First-principles data

BaAl2Sb2O7 [R32] by r2SCAN with HSE06 band edges -> EC − EF at the n-type dopability limit 0.67 eV